Calculated properties

| Formula | Symmetry | Functional | Remark | Result |
|---|---|---|---|---|
| tetragonal CuBa2O2F2 | I4/mmm, #139 | r²SCAN | - | volume of the unit cell (Z = 2) 235.2 Å³ |
| rhombohedral RbSbTe2 | R3m, #160 | PET-MAD-S 1.6 (machine-learned potential) | - | volume of the unit cell (hexagonal axes) 455.7 Å³; number of formula units Z 3 |
| tetragonal W2RhCu intermetallic | I4/mmm, #139 | MACE-MPA-0 (machine-learned potential) | - | volume of the unit cell (Z = 2) 116.3 Å³ |
| orthorhombic La3Ni intermetallic | Pnma, #62 | GGA-PBEsol | - | volume of the unit cell (16 atoms) 452.2 Å³; volume per atom 28.26 Å³ |
| tetragonal PdCaBN | P4/nmm, #129 | r²SCAN | - | volume of the unit cell 107.7 Å³; number of atoms in the cell 8 |
| Ruddlesden–Popper Ti2Sr3O7 | - | r²SCAN+D3(BJ) | - | volume of the unit cell 306.6 Å³; number of formula units Z 2 |
| tetragonal tin lead carbide (SnPb5C2) | I-4, #82 | GGA-PBEsol | - | volume of the unit cell 435.5 Å³; number of formula units Z 2 |
| stannite copper manganese tin sulfide | I-42m, #121 | DFT-LDA | - | volume of the unit cell 304.6 Å³; number of atoms in the cell 16; volume per atom 19.04 Å³ |
| tetragonal zirconium molybdenum silicide (ZrMoSi) | I4/mmm, #139 | PET-OMat-S (machine-learned potential) | - | volume of the unit cell (12 atoms) 207.0 Å³; volume per atom 17.25 Å³ |
| tetragonal Ni3HgAl2 intermetallic | P4/mmm, #123 | SevenNet-0 (machine-learned potential) | - | volume of the unit cell (6 atoms) 79.49 Å³ |
| tetragonal CoRh2Pd intermetallic | I-4m2, #119 | r²SCAN | - | volume of the unit cell 109.9 Å³; number of atoms in the cell 8 |
| trigonal thallium silver iridium chloride (Tl2AgIrCl6) | P-3m1, #164 | PET-OMat-S (machine-learned potential) | - | volume of the unit cell (10 atoms) 300.7 Å³ |
| tetragonal Zn2CdS2Se | I-4m2, #119 | Stillinger-Weber (force field) | - | volume of the unit cell (Z = 2) 270.6 Å³ |
| monoclinic In2B2P3As | Pm, #6 | GGA-PBEsol | - | volume of the unit cell 146.2 Å³; number of atoms in the cell 8 |
| hexagonal Ca10O25As6 | P-6, #174 | r²SCAN | - | volume of the unit cell 582.2 Å³; number of formula units Z 1 |
| L10 RhV | - | GGA-PBEsol | - | volume of the unit cell 26.59 Å³; number of formula units Z 1 |
| thortveitite-type Sc2Ge2O7 | C2/m | r²SCAN+rVV10 | - | volume of the unit cell (22 atoms) 272.1 Å³; volume per atom 12.37 Å³ |
| Cd4S3Te | Amm2 | GGA-PBEsol | - | volume of the unit cell 430.2 Å³; number of formula units Z 2 |
| Sc12Cu5Sn | Immm | r²SCAN | - | volume of the unit cell 740.2 Å³; number of formula units Z 2 |
| monoclinic lithium magnesium osmium oxide (Li4Mg2Os2O9) | C2/m, #12 | r²SCAN | - | volume of the unit cell 331.8 Å³; number of atoms in the cell 34 |
| orthorhombic hafnium beryllium carbide (Hf3Be2C4) | Pnnm, #58 | r²SCAN | - | volume of the unit cell 201.2 Å³; number of atoms in the cell 18; volume per atom 11.18 Å³ |
| trigonal sodium zirconium sulfide (NaZr2S3) | P-3m1, #164 | r²SCAN | - | volume of the unit cell (6 atoms) 115.7 Å³; volume per atom 19.29 Å³ |
| tetragonal iron gallium selenide (FeGa2Se4) | P-42m, #111 | MACE-MPA-0 (machine-learned potential) | not the ground state | volume of the unit cell 171.9 Å³; number of atoms in the cell 7 |
| K3AuSO4 | P-43m | r²SCAN+rVV10 | - | volume of the unit cell 197.2 Å³; number of atoms in the cell 9 |
| monoclinic Ga3InAs3Sb | Cm, #8 | MACE-MPA-0 (machine-learned potential) | - | volume of the unit cell 427.9 Å³; number of formula units Z 2; volume per atom 26.74 Å³ |
| BiSbSe3 | P21/m | CAM-B3LYP | - | volume of the unit cell (10 atoms) 343.2 Å³; volume per atom 34.32 Å³ |
| monoclinic Ga4PAs2Sb | Pm, #6 | GGA-PBE | - | volume of the unit cell 195.6 Å³; number of formula units Z 1 |
| TaW3N4 | P-6m2 | PET-OMat-S (machine-learned potential) | - | volume of the unit cell 84.20 Å³; number of formula units Z 1 |
| cubic LaIn3 intermetallic | Pm-3m, #221 | RPBE | - | volume of the unit cell (4 atoms) 114.4 Å³ |
| tetragonal neodymium magnesium antimonide (Nd2MgSb4) | P-4m2, #115 | r²SCAN+rVV10 | - | volume of the unit cell 205.5 Å³; number of formula units Z 1 |
| orthorhombic gallium aluminum nitride (Ga2AlN3) | C222, #21 | r²SCAN | - | volume of the unit cell (24 atoms) 266.0 Å³ |
| monoclinic CdPbBr2I2 | C2/m, #12 | rVV10 | - | volume of the unit cell (12 atoms) 433.7 Å³ |